DFT results

formula & space group & case & theory & V$_{0}$ (RPBE) [Å³/atom] & E$_{form}$ (GGA-RPBE) [eV atom⁻¹] & highest RPBE on-site magnetic moment [μB] \\
\hline
Ca1 Nb3 O6 & Immm, orthorhombic & compare: elements & RPBE & 12.73 & -2.441 & 0.15 \\